DFT results

According to rev-vdW-DF2, Bi2STe2 (Cm) has a unit-cell volume (Z = 4) of 634.2 Å³.
According to rev-vdW-DF2, Cs4Ba3Bi(CO3)4SeF3 (Pmm2) has a unit-cell volume (Z = 1) of 560.3 Å³.
According to SevenNet-0 (machine-learned potential), Ga2AgHf (P4/mmm) has a unit-cell volume (Z = 1) of 71.06 Å³.
At the r2SCAN level, SnPd14Ti (P4/mmm) shows a unit-cell volume (Z = 1) of 242.6 Å³.
According to MACE-MPA-0 (machine-learned potential), BaNiO3-type TiBaS3 has a unit-cell volume of 236.2 Å³ and a number of formula units Z of 2.
According to r2SCAN, Al2Ca3Ge3 (Pnma) has a unit-cell volume of 729.0 Å³ and a number of formula units Z of 4.
At the r2SCAN level, FeSmN2 (P3_121) shows a unit-cell volume (Z = 3) of 166.4 Å³.
At the WC level, Sc5Al2N7 (R-3m) shows a unit-cell volume (hexagonal axes) of 437.7 Å³ and a number of formula units Z of 3.